First-principles data

The (011) surface of La₂YRhAl₃Si₂ [Amm2, No. 38] (terminated by Al over LaRhAl) was studied in DFT-r2SCAN, where its work function equals 3.65 eV.

The (100) surface of L12 LaSn₃ [Pm-3m, No. 221] (terminated by LaSn over 2 Sn) was studied in DFT-r2SCAN, where its work function equals 3.27 eV.

Within DFT-r2SCAN, the (001) surface of Fe₂MnGa [I4/mmm, No. 139] (terminated by 2 Fe over MnGa) is found to have a work function of 4.69 eV.

Within DFT-r2SCAN, the (001) surface of ErFe2Ge2 [I4/mmm] (ending in Ge over 2 Fe) is found to have a work function of 4.60 eV.